Simulation summary

With r2SCAN, we obtain for Cs₂ReClF₆ (space group No. 12) a 5p orbital population per Cs atom (occupied states) of 6.0, a normalized first moment of the occupied Cs 5p projected density of states about the VBM of -6.80 eV, a 5d orbital population per Re atom (occupied states) of 4.0, a normalized first moment of the occupied Re 5d projected density of states about the VBM of -5.06 eV, a 3p orbital population per Cl atom (occupied states) of 5.8 and a normalized first moment of the occupied Cl 3p projected density of states about the VBM of -0.52 eV.
Calculations on La₂RuOsP₂O₂ (space group No. 115) with r2SCAN yield a 5d orbital population per La atom (occupied states) of 1.4, an occupied La 5d band centre relative to E_F of -4.00 eV, a 4f orbital population per La atom (occupied states) of 0.2, an occupied La 4f band centre relative to E_F of -3.13 eV, a 4d orbital population per Ru atom (occupied states) of 7.5 and an occupied Ru 4d band centre relative to E_F of -2.64 eV.
With r2SCAN, we obtain for Ba₄ScWReO₁₂ (space group No. 160) a 5p orbital population per Ba atom (occupied states) of 5.9, a normalized first moment of the occupied Ba 5p projected density of states about the VBM of -10.46 eV, a 3d orbital population per Sc atom (occupied states) of 1.3, a normalized first moment of the occupied Sc 3d projected density of states about the VBM of -2.32 eV, a 5d orbital population per W atom (occupied states) of 3.1 and a normalized first moment of the occupied W 5d projected density of states about the VBM of -3.82 eV.
With r2SCAN, we obtain for CsRbCeF₆ (space group No. 163) a 4f orbital population per Ce atom (occupied states) of 0.8, a normalized first moment of the occupied Ce 4f projected density of states about the VBM of -0.64 eV, a 2p orbital population per F atom (occupied states) of 5.5 and a normalized first moment of the occupied F 2p projected density of states about the VBM of -0.79 eV.
With r²SCAN+U, we obtain for MnFe3O5 (space group Cmcm) a 3d orbital population per Mn atom (occupied states) of 5.2, a normalized first moment of the occupied Mn 3d projected density of states about the VBM of -3.12 eV, a 3d orbital population per Fe atom (occupied states) of 5.8, a normalized first moment of the occupied Fe 3d projected density of states about the VBM of -5.65 eV, a 2p orbital population per O atom (occupied states) of 5.2 and a normalized first moment of the occupied O 2p projected density of states about the VBM of -4.15 eV.
Calculations on Ce₂Sb (space group No. 139) with r²SCAN+rVV10 yield a 5d orbital population per Ce atom (occupied states) of 2.3, an occupied Ce 5d band centre relative to E_F of -1.62 eV, a 4f orbital population per Ce atom (occupied states) of 1.2, an occupied Ce 4f band centre relative to E_F of -0.36 eV, a 5s orbital population per Sb atom (occupied states) of 1.4 and an occupied Sb 5s band centre relative to E_F of -9.29 eV.
With r2SCAN, we obtain for LaNiAuSi2 (space group I-4m2) a 5d orbital population per La atom (occupied states) of 2.3, an occupied La 5d band centre relative to E_F of -2.84 eV, a 4f orbital population per La atom (occupied states) of 0.2, an occupied La 4f band centre relative to E_F of -2.18 eV, a 3d orbital population per Ni atom (occupied states) of 8.9 and an occupied Ni 3d band centre relative to E_F of -1.66 eV.
With r2SCAN, we obtain for La₂Ag₄ZnAl₃ (space group No. 115) a 5d orbital population per La atom (occupied states) of 2.2, an occupied La 5d band centre relative to E_F of -1.92 eV, a 4f orbital population per La atom (occupied states) of 0.1, an occupied La 4f band centre relative to E_F of -1.53 eV, a 4d orbital population per Ag atom (occupied states) of 9.7 and an occupied Ag 4d band centre relative to E_F of -5.37 eV.
With r²SCAN+rVV10, we obtain for Y₈PdGe₃Te₄ (space group No. 166) a 4d orbital population per Y atom (occupied states) of 2.0, an occupied Y 4d band centre relative to E_F of -2.67 eV, a 4d orbital population per Pd atom (occupied states) of 9.3, an occupied Pd 4d band centre relative to E_F of -3.49 eV, a 4s orbital population per Ge atom (occupied states) of 1.4 and an occupied Ge 4s band centre relative to E_F of -8.15 eV.
Calculations on YSc₂CBi (space group No. 123) with r2SCAN yield a 4d orbital population per Y atom (occupied states) of 2.2, a 3d orbital population per Sc atom (occupied states) of 1.8, an occupied Sc 3d band centre relative to E_F of -2.29 eV, a 2p orbital population per C atom (occupied states) of 3.5, an occupied C 2p band centre relative to E_F of -2.95 eV and a 6s orbital population per Bi atom (occupied states) of 1.6.
Calculations on TlPa₂Cl₈ (space group No. 2) with r²SCAN+rVV10 yield a 6s orbital population per Tl atom (occupied states) of 2.0, an occupied Tl 6s band centre relative to E_F of -5.84 eV, a 6p orbital population per Tl atom (occupied states) of 0.6, a 6d orbital population per Pa atom (occupied states) of 1.6, a 5f orbital population per Pa atom (occupied states) of 1.9 and an occupied Pa 5f band centre relative to E_F of -1.21 eV.
With r2SCAN, we obtain for Y₄AuGa₁₂ (space group No. 229) a 4p orbital population per Ga atom (occupied states) of 2.1 and an occupied Ga 4p band centre relative to E_F of -3.66 eV.
With r2SCAN, we obtain for La2Pt4AgAl3 (space group P-4m2) a 5d orbital population per La atom (occupied states) of 2.1, an occupied La 5d band centre relative to E_F of -2.90 eV, a 4f orbital population per La atom (occupied states) of 0.2, an occupied La 4f band centre relative to E_F of -2.28 eV, a 5d orbital population per Pt atom (occupied states) of 9.0 and an occupied Pt 5d band centre relative to E_F of -3.75 eV.
With r2SCAN, we obtain for Zr₂Rh₆C (space group No. 225) a 4d orbital population per Zr atom (occupied states) of 2.8, an occupied Zr 4d band centre relative to E_F of -3.12 eV, a 4d orbital population per Rh atom (occupied states) of 8.2, an occupied Rh 4d band centre relative to E_F of -2.97 eV, a 2p orbital population per C atom (occupied states) of 3.1 and an occupied C 2p band centre relative to E_F of -6.25 eV.
Calculations on W3MoB4 (space group Imm2) with r2SCAN yield a 5d orbital population per W atom (occupied states) of 4.9, an occupied W 5d band centre relative to E_F of -4.34 eV, a 4d orbital population per Mo atom (occupied states) of 5.2, an occupied Mo 4d band centre relative to E_F of -4.03 eV, a 2p orbital population per B atom (occupied states) of 2.5 and an occupied B 2p band centre relative to E_F of -6.04 eV.
With r2SCAN, we obtain for LaYRhPd (space group No. 216) a 5d orbital population per La atom (occupied states) of 2.2, an occupied La 5d band centre relative to E_F of -2.61 eV, a 4f orbital population per La atom (occupied states) of 0.2, an occupied La 4f band centre relative to E_F of -2.24 eV, a 4d orbital population per Y atom (occupied states) of 1.9 and an occupied Y 4d band centre relative to E_F of -2.38 eV.
Calculations on Sr₄AgIn (space group No. 15) with r2SCAN yield a 4d orbital population per Ag atom (occupied states) of 9.9, an occupied Ag 4d band centre relative to E_F of -5.00 eV, a 5s orbital population per In atom (occupied states) of 1.7, an occupied In 5s band centre relative to E_F of -5.16 eV, a 5p orbital population per In atom (occupied states) of 3.7 and an occupied In 5p band centre relative to E_F of -0.95 eV.
With r2SCAN, we obtain for Fe₂MnGa (space group No. 123) a 3d orbital population per Fe atom (occupied states) of 6.8, an occupied Fe 3d band centre relative to E_F of -2.46 eV, a 3d orbital population per Mn atom (occupied states) of 5.8, an occupied Mn 3d band centre relative to E_F of -2.31 eV, a 4s orbital population per Ga atom (occupied states) of 1.3 and an occupied Ga 4s band centre relative to E_F of -7.42 eV.
With r²SCAN+rVV10, we obtain for NaInSnSe₄ (space group No. 82) a 4p orbital population per Se atom (occupied states) of 4.6 and a normalized first moment of the occupied Se 4p projected density of states about the VBM of -1.49 eV.
Calculations on C₈H₈FNO (space group No. 9) with r²SCAN+rVV10 yield a 2p orbital population per C atom (occupied states) of 2.7, a normalized first moment of the occupied C 2p projected density of states about the VBM of -5.22 eV, a 1s orbital population per H atom (occupied states) of 0.6, a normalized first moment of the occupied H 1s projected density of states about the VBM of -6.01 eV, a 2p orbital population per O atom (occupied states) of 4.7 and a normalized first moment of the occupied O 2p projected density of states about the VBM of -3.39 eV.
With r2SCAN, we obtain for YScZr2P4 (space group P2/m) a 4d orbital population per Y atom (occupied states) of 2.2, a 3d orbital population per Sc atom (occupied states) of 1.8, an occupied Sc 3d band centre relative to E_F of -3.07 eV, a 4d orbital population per Zr atom (occupied states) of 3.0, a 3p orbital population per P atom (occupied states) of 3.9 and an occupied P 3p band centre relative to E_F of -3.57 eV.
Calculations on TaPd₆Ag₃ (space group No. 11) with r2SCAN yield a 5d orbital population per Ta atom (occupied states) of 3.6, an occupied Ta 5d band centre relative to E_F of -3.62 eV, a 4d orbital population per Pd atom (occupied states) of 9.3, an occupied Pd 4d band centre relative to E_F of -2.93 eV, a 4d orbital population per Ag atom (occupied states) of 9.8 and an occupied Ag 4d band centre relative to E_F of -4.40 eV.
Calculations on La₃Co₁₃B₂ (space group No. 191) with r2SCAN yield a 5d orbital population per La atom (occupied states) of 2.5, an occupied La 5d band centre relative to E_F of -2.94 eV, a 4f orbital population per La atom (occupied states) of 0.3, an occupied La 4f band centre relative to E_F of -1.93 eV, a 3d orbital population per Co atom (occupied states) of 7.8 and an occupied Co 3d band centre relative to E_F of -2.45 eV.
With r2SCAN, we obtain for Zr₅FeBi₂ (space group No. 55) a 4d orbital population per Zr atom (occupied states) of 3.2, an occupied Zr 4d band centre relative to E_F of -1.92 eV, a 3d orbital population per Fe atom (occupied states) of 6.9, an occupied Fe 3d band centre relative to E_F of -2.17 eV, a 6s orbital population per Bi atom (occupied states) of 1.6 and an occupied Bi 6s band centre relative to E_F of -11.94 eV.
Calculations on Sr₄Ag₃Ge (space group No. 25) with r2SCAN yield a 4d orbital population per Ag atom (occupied states) of 9.9, an occupied Ag 4d band centre relative to E_F of -5.02 eV, a 4s orbital population per Ge atom (occupied states) of 1.8, an occupied Ge 4s band centre relative to E_F of -7.86 eV, a 4p orbital population per Ge atom (occupied states) of 4.0 and an occupied Ge 4p band centre relative to E_F of -1.39 eV.
With r²SCAN+U, we obtain for K3V(PO4)2 (space group P-3m1) a 3p orbital population per K atom (occupied states) of 6.0, a normalized first moment of the occupied K 3p projected density of states about the VBM of -12.65 eV, a 3d orbital population per V atom (occupied states) of 3.0, a normalized first moment of the occupied V 3d projected density of states about the VBM of -2.38 eV, a 3p orbital population per P atom (occupied states) of 1.0 and a normalized first moment of the occupied P 3p projected density of states about the VBM of -6.02 eV.
With r²SCAN+rVV10, we obtain for C₁₃H₁₅CuN₃O₅ (space group No. 7) a 2p orbital population per C atom (occupied states) of 2.6, a normalized first moment of the occupied C 2p projected density of states about the VBM of -5.67 eV, a 2p orbital population per O atom (occupied states) of 4.8 and a normalized first moment of the occupied O 2p projected density of states about the VBM of -3.71 eV.
With r2SCAN, we obtain for MgPd₅Bi (space group No. 123) a 4d orbital population per Pd atom (occupied states) of 9.4, an occupied Pd 4d band centre relative to E_F of -2.54 eV, a 6s orbital population per Bi atom (occupied states) of 1.7, an occupied Bi 6s band centre relative to E_F of -11.35 eV, a 6p orbital population per Bi atom (occupied states) of 3.1 and an occupied Bi 6p band centre relative to E_F of -3.49 eV.
With r2SCAN, we obtain for K₆SnF₁₂ (space group No. 148) a 2p orbital population per F atom (occupied states) of 5.6 and an occupied F 2p band centre relative to E_F of -2.40 eV.
Calculations on Li₃NiFe₃O₈ (space group No. 166) with r²SCAN+U yield a 3d orbital population per Ni atom (occupied states) of 8.0, a normalized first moment of the occupied Ni 3d projected density of states about the VBM of -4.10 eV, a 3d orbital population per Fe atom (occupied states) of 5.7, a normalized first moment of the occupied Fe 3d projected density of states about the VBM of -5.87 eV, a 2p orbital population per O atom (occupied states) of 5.1 and a normalized first moment of the occupied O 2p projected density of states about the VBM of -2.99 eV.
Calculations on Ti₄VGa₅ (space group No. 123) with r2SCAN yield a 3d orbital population per Ti atom (occupied states) of 3.0, an occupied Ti 3d band centre relative to E_F of -1.48 eV, a 3d orbital population per V atom (occupied states) of 3.9, an occupied V 3d band centre relative to E_F of -1.85 eV, a 4s orbital population per Ga atom (occupied states) of 1.1 and an occupied Ga 4s band centre relative to E_F of -7.08 eV.
With r2SCAN, we obtain for CaRh12B6 (space group R-3m) a 4d orbital population per Rh atom (occupied states) of 8.1, an occupied Rh 4d band centre relative to E_F of -3.16 eV, a 2p orbital population per B atom (occupied states) of 2.4 and an occupied B 2p band centre relative to E_F of -4.46 eV.